| compound | symmetry | case | functional | remark | work function [eV] |
|---|---|---|---|---|---|
| Pd-Al compound PdAl | P2_13 | (111)-oriented surface, terminated by Pd over 3 Al | DFT-r2SCAN | - | 4.53 |
| Si4C | I41/amd | (101) surface, 10.4 Å film | DFT-HSE06 | - | 5.21 |
| Bf-TiB (010) surface | - | - | DFT-r2SCAN | - | 3.36 |
| Co-Ni compound CoNi3 | R-3m | (10-10)-oriented surface, thickness t = 5.6 Å | DFT-r2SCAN | - | 4.58 |
| Sr13Al6Si8O (001) surface | C2/m | terminated by half a plane of SrO over Si | DFT-r2SCAN | - | 2.94 |
| niobium chromium germanide (NbCrGe) | P-62m | (0001)-oriented surface, terminated by Nb3Ge over Cr3Ge2 | DFT-r2SCAN | - | 3.70 |
| Au-Al compound AuAl | P2_1/c | (001)-oriented surface | DFT-r2SCAN | - | 4.49 |
| Al8C3N4 (0001) surface | R-3m | - | DFT-r2SCAN | - | 3.70 |
| titanium vanadium carbide (Ti3VC3) | Cmcm | (010)-oriented surface, terminated by Ti over Ti2C3 | DFT-r2SCAN | - | 4.07 |
| Hg5Te4S | R3m | (0001) surface, ending in Te over Hg, Te, Hg, Te, Hg and Te | r²SCAN+rVV10 | - | 5.98 |
| Co-Cu-Sn compound CoCu3Sn6 | P2_1/c | (001)-oriented surface, thickness t = 9.1 Å | DFT-HSE06 | - | 4.17 |
| SnGeTe2 | - | two-dimensional crystal, bilayer, 180° twist, Sn on top of Ge | mTASK | doubtful | 4.55 |
| molybdenum technetium silicide (MoTc4Si3) | I4/mcm | (112)-oriented surface | DFT-r2SCAN | - | 4.58 |
| Mg-Pd-In compound Mg3Pd2In | P4/mmm | (110)-oriented surface, thickness t = 4.4 Å | vdW-DF3-opt1 | - | 4.09 |
| TaRh2 | Pnma | (100) surface, ending in Rh over Rh and Ta | DFT-r2SCAN | - | 4.23 |
| NaAu4In2 | I4/mmm | (112) surface | DFT-r2SCAN | - | 4.15 |